First-principles data

Compound; Space group; System; Method; Frequency of the lowest optical phonon at the zone's centre by PBEsol (negative if imaginary) [cm⁻¹]; Highest phonon at Γ without the LO shift by PBEsol [cm⁻¹]; Lowest phonon among the waves that double the cell (negative if imaginary) by PBEsol [cm⁻¹]; Most imaginary phonon (negative, or 0 if there is none) by PBEsol [cm⁻¹]; Top of the phonon spectrum by PBEsol [cm⁻¹]; Mean phonon frequency by PBEsol [cm⁻¹]
hexagonal rubidium barium arsenide RbBaAs; P63/mmc, hexagonal; element: Ba; PBEsol, harmonic; 47; 120; 12; 0; 157; 82
Ba3BiN; R3m; element: Ba; PBEsol, harmonic; 35; 224; 18; 0; 381; 111